YAuO2 (R-3m, rhombohedral) | PBEsol on HSE06 bands + SOC | directionally averaged electron mobility at 300 K: 83.30 cm2/V·s | electron mobility in the ab plane at 300 K: 102.0 cm2/V·s | μ_e along c at 300 K: 45.95 cm2/V·s
ferroelectric orthorhombic HfO2, tantalum substitutional on hafnium paired with a lanthanum substitutional on hafnium | PBE0 (remark: some electrons of La_Hf–Ta_Hf(-6) may be the host's own; La_Hf–Ta_Hf(-6) may not be converged; some electrons of Ta_Hf(-5) may be the host's own; Ta_Hf(-5) may not be converged) | pair binding energy for (La_Hf–Ta_Hf)⁶⁻ formed from La_Hf¹⁻ + Ta_Hf⁵⁻ (energy cost of separating the pair): -0.27 eV